First-principles data

Within r2SCAN meta-GGA, substitutional Sb on the Co site (Sb_Co) in melilite Sr₂CoGe₂O₇ (1 out of 4) is found to have a total spin magnetic moment of the cell of 10 μB and a highest spin moment of any atom of 2.556 μB.
Within HSE06 hybrid DFT, orthorhombic Ge1 Li8 O8 Sn1 (Amm2, No. 38) (shear strain of +1.5% between the [010] and [001] directions) is found to have a calculated lowest direct band-gap energy E_dir of 5.052 eV and a median optical transition energy E_med of 11.61 eV.
tetragonal Ho1 O4 V1 (I4₁/amd, No. 141) was studied in r2SCAN meta-GGA, where its dimensionless Fröhlich coupling strength for electrons equals 2.70, its electron polaron stabilization energy equals 173 meV, its effective mass of the electron polaron equals 2.1 m0, its αh equals 5.64 and its average LO phonon energy equals 62 meV.
LiCu2VSe4 (P-42m) was studied in r2SCAN with spin–orbit coupling, where its hole-band spin splitting equals 0.00 meV and its magnitude of the conduction-band spin splitting equals 0.00 meV.
Within r2SCAN+rVV10, monoclinic I2 Pb4 Te3 (C2/m, No. 12) is found to have a DOS effective mass md* of the conduction band of 0.40 m0, a conduction band effective density of states Nc at 300 K of 6.4e+18 cm^-3, an energy difference between the first and second conduction bands of 0.30 eV, a mh* of 0.22 m0, a hole DOS effective mass of 0.66 m0 and an effective valence band density of states (300 K) of 1.3e+19 cm^-3.
monoclinic C₄H₉ClN₂ (C2/c, No. 15) was studied in r2SCAN+rVV10, where its chlorine electric field gradient (Vzz) equals -1.28 ×10²¹ V/m², its η of the EFG at Cl equals 0.48, its abs(CQ) for Cl equals 2.52 MHz and its highest Cl NQR frequency equals 1.31 MHz.
rhombohedral NiSO₃·6H₂O (R3, No. 146) was studied in r2SCAN+U+rVV10, where its magnetization equals 0.12 T.
melt-quenched amorphous lanthanum silicon hafnium tantalum oxide (Si/(La+Si+Hf+Ta) = 0.2, Hf/(La+Si+Hf+Ta) = 0.14, Ta/(La+Si+Hf+Ta) = 0.05) was studied in r2SCAN+rVV10 (remark: a learned potential made the glass), where its mean Born charge of Hf equals 4.69 e, its mean Born charge of La equals 4.11 e, its mean Born charge of O equals -2.37 e, its mean Born charge of Si equals 3.19 e and its mean Born charge of Ta equals 5.36 e.
Within r2SCAN meta-GGA, Ta2Co3 (Fdd2) is found to have an electronic DOS at the Fermi energy of 0.91 per eV per atom.
Within r2SCAN+rVV10, FrLiPo (P4/nmm) (at 300 K) is found to have a median mean free path of heat-carrying phonons of 14 nm, a median group velocity of heat-carrying phonons of 1.1 km s⁻¹ and a κ-weighted median phonon relaxation time of 12 ps.
Zr6P2O (C2/m) was studied in r2SCAN meta-GGA, where its dNN(Zr–O) equals 2.26 Å and its dNN(Zr–P) equals 2.67 Å.
tetragonal InGaP₂(100) [zincblende (110)]/orthorhombic SiSe₂(010) was studied in r2SCAN+rVV10, where its interfacial work of separation equals 0.19 J/m2, its closest atomic contact across the interface equals 3.38 Å and its dipole-induced potential shift at the interface equals 0.33 eV.
Within r2SCAN meta-GGA, tetragonal I3 Na1 O8 (P4̄, No. 81) is found to have a Pugh ratio (K/G) of 1.62, a longitudinal wave speed cL of 2.74 km s⁻¹, a transverse acoustic velocity of 1.60 km s⁻¹, an average sound velocity of 1.77 km s⁻¹, a Debye temp. of 209 K and a minimum phonon thermal conductivity of 0.52 W m-1 K-1.
Within HSE06 hybrid DFT, a complex of substitutional Zr on the Hf site and F at an interstitial site (Zr_Hf–Fᵢ) in baddeleyite-type HfO₂ (remark: Zr_Hf–F_i(+1) can rearrange into a lower defect; Zr_Hf–F_i can rearrange into a lower defect) is found to have a net spin magnetic moment ms at defect charge +1 of 2 μB.
Within r2SCAN meta-GGA, rhombohedral Cd1 F10 Pb4 (R3̄m, No. 166) is found to have a convex hull distance ΔE_hull of 13 meV per atom, an E_coh of 3.94 eV atom⁻¹, a mass density of 7.62 g cm⁻³ and an energy of formation including the spin-orbit interaction of -2.427 eV atom⁻¹.
Within r2SCAN meta-GGA, NbNi3 on AlGaSb2(001) is found to have an areal energy density of the interface of 0.60 J/m2.